Computed values

Formula; Symmetry; Theory; Result
cubic Nb₃P; #223; r2SCAN; "cell volume V 128.4 Å³; number of formula units Z 2"
rhombohedral SnCd₄Se₂Te₃; #160; PET-MAD-S 1.6 (machine-learned potential); "volume of the unit cell (hexagonal axes, Z = 3) 801.9 Å³; volume per atom 26.73 Å³"
monoclinic SiGe₂N₄; #11; r2SCAN; "volume of the unit cell 163.4 Å³; number of atoms in the cell 14"
trigonal CuW₈N₁₂; #149; r2SCAN; "volume of the unit cell 221.8 Å³; number of formula units Z 1"
AgAl; P3m1; r2SCAN; "cell volume 66.20 Å³; number of formula units Z 2"
Ti2Al3; P4/m; r2SCAN; "unit cell volume 158.9 Å³; number of atoms in the cell 10"
orthorhombic NbWO₄; #22; revPBE; unit cell volume (24 atoms) 279.7 Å³
orthorhombic Ti₂Cu₃Al; #65; PBEsol; "cell volume V 163.6 Å³; number of atoms in the cell 12"
trigonal Sn₃PtS₆Se₂; #156; rVV10; "unit cell volume 281.9 Å³; number of formula units Z 1"
monoclinic Cs₄SnGe₈; #8; r2SCAN; volume of the unit cell (Z = 2) 991.9 Å³
tetragonal Ge₂Nb₄GaSiSb₄; #121; HSE06; unit cell volume (24 atoms) 445.8 Å³
hexagonal Pt₂Ge₃; #194; AM05; "cell volume V 175.2 Å³; number of formula units Z 2; volume per atom 17.52 Å³"